Simulation summary

In4AlSb5 in I-4m2
functional: PBEsol
volume of the conventional unit cell (20 atoms): 669.7 Å³

α-cristobalite-like CO2 in P41212
functional: MACE-MPA-0 (machine-learned potential)
volume of the conventional unit cell: 96.54 Å³
number of formula units Z: 4
volume per atom: 8.045 Å³

In2Ga4Sb5P in Cm
functional: r2SCAN
volume of the conventional unit cell: 700.8 Å³
number of atoms in the cell: 24
volume per atom: 29.20 Å³

Ta2VO6 in C2/m
functional: HSE06
volume of the conventional unit cell (Z = 2): 226.5 Å³

CdAlPSe in R3m
functional: r2SCAN
volume of the conventional unit cell (hexagonal axes, 12 atoms): 287.3 Å³

LaRh2Sb2 in P4/nmm
functional: r2SCAN
volume of the conventional unit cell: 217.9 Å³
number of formula units Z: 2

TiRhCuPb in F-43m
functional: TPSSh
volume of the conventional unit cell (Z = 4): 254.9 Å³
volume per atom: 15.93 Å³

antifluorite Rb2O
functional: PBEsol
volume of the conventional unit cell: 300.7 Å³
number of atoms in the cell: 12

InAl3N4 in P63mc
functional: HSE06
volume of the conventional unit cell (16 atoms): 184.0 Å³

K2CdSiTe4 in I-42m
functional: r2SCAN+rVV10
volume of the conventional unit cell (Z = 2): 519.7 Å³

Ti8C3N2 in C2/m
functional: PET-MAD-S 1.6 (machine-learned potential)
volume of the conventional unit cell (Z = 2): 314.0 Å³

L12 FeNi3
functional: HSE06+D3
volume of the conventional unit cell: 43.24 Å³
number of formula units Z: 1

La4O4BrClI2 in I4mm
functional: r2SCAN
remark: doubtful: it relaxed to a cell whose proportions differ from the given one's by over 8%
volume of the conventional unit cell: 581.2 Å³
number of formula units Z: 2

TiMoS4 in P-6m2
functional: rev-vdW-DF2
volume of the conventional unit cell: 110.0 Å³
number of formula units Z: 1

Nb4Ru2Mo3 in P-3m1
functional: PBEsol
volume of the conventional unit cell (Z = 1): 142.3 Å³

ordered Sn2.5Ge0.5C2 in Cm
functional: r2SCAN
volume of the conventional unit cell: 362.7 Å³
number of atoms in the cell: 20

La3Ni2B2N3 in I4/mmm
functional: r2SCAN
volume of the conventional unit cell: 281.2 Å³
number of atoms in the cell: 20
volume per atom: 14.06 Å³

MoC in F-43m
functional: PET-OMat-S (machine-learned potential)
volume of the conventional unit cell: 102.6 Å³
number of formula units Z: 4
volume per atom: 12.82 Å³

In4Al2N3As3 in P3m1
functional: PET-MAD-S 1.6 (machine-learned potential)
volume of the conventional unit cell: 235.4 Å³
number of atoms in the cell: 12

ScSeCl in Pmmn
functional: HSE06+D3
volume of the conventional unit cell: 152.2 Å³
number of atoms in the cell: 6

beta-H2CdO2
functional: PBE+D3(BJ)
volume of the conventional unit cell (Z = 1): 50.12 Å³

AlWReO8 in P3m1
functional: r2SCAN+rVV10
volume of the conventional unit cell: 156.6 Å³
number of formula units Z: 1

BeAlH5 in P21
functional: r2SCAN
volume of the conventional unit cell (Z = 2): 123.5 Å³

ordered NiGe0.125Si0.875 in R3
functional: SevenNet-l3i5 (machine-learned potential)
volume of the conventional unit cell (hexagonal axes): 561.8 Å³
number of atoms in the cell: 48